DFT results

hafnium dioxide (HfO$_2$) [No. 60] was studied in SevenNet-0 (machine-learned potential), where its unit cell volume (12 atoms) equals 149.2 Å³ and its volume per atom equals 12.43 Å³. NaCoZr2Cl11 [C2/m] was studied in DFT-PBE, where its unit cell volume (Z = 2) equals 788.7 Å³ and its volume per atom equals 26.29 Å³.